Computed values

Q: What does hybrid DFT (HSE06) give for W incorporated on the Hf sublattice in HfO2 (Pca2_1, No. 29) (remark: some electrons of W_Hf(-6) may be the host's own; W_Hf(-6) may not be converged; the host may rearrange around W_Hf(-6))?
A: The metastable (5−/6−) charge transition level above the VBM is 5.78 eV and the metastable (5−/6−) charge transition level below the CBM is 0.31 eV.

Q: What does hybrid DFT (HSE06) give for N incorporated on the O sublattice complexed with Ge incorporated on the Zr sublattice in monoclinic ZrO2?
A: The metastable (3+/2+) charge transition level above the VBM is 2.40 eV, the metastable (3+/2+) charge transition level below the CBM is 2.81 eV, the metastable (2+/+) charge transition level above the VBM is 1.81 eV, the metastable (2+/+) charge transition level below the CBM is 3.39 eV, the metastable (+/0) charge transition level above the VBM is 2.53 eV and the metastable (+/0) charge transition level below the CBM is 2.68 eV.